Compound & Space group & Theory & Computed E$_g$ [eV] \\
\hline
SnTeS$_4$ & P2/m & HSE06 & 1.28 \\
K$_2$NaNbOF$_5$ & I4mm & r²SCAN & 1.80 \\